Simulation summary

formula; space group; theory; result
ZnMgTe2; No. 186; GGA-PBEsol; mean electron effective mass 0.11 electron masses
HgC2O2F3; No. 2; the Bethe-Salpeter equation (on r²SCAN's bands); "binding energy of the lowest singlet exciton by the Bethe-Salpeter equation 1.826 eV; height of the first bright exciton above the lowest singlet 474 meV; separation of the lowest singlet from the first that isn't dark 0.000 meV; total oscillator strength of the first bright exciton 3.57 per nm³; best-polarised oscillator strength of the first bright exciton 10.7 per nm³; height of the lowest singlet exciton above the lowest triplet 441.8 meV"